HfPtTe4 (space group P2/m)
functional: r2SCAN+D3(BJ)
unit cell volume (6 atoms): 173.9 Å³
volume per atom: 28.99 Å³